Simulation summary

| Compound | Symmetry | Method | Volume of the unit cell (5 atoms) [Å³] | Volume per atom [Å³] |
|---|---|---|---|---|
| Ba2SrZn2 | P-3m1 | DFT-PBEsol | 180.1 | 36.03 |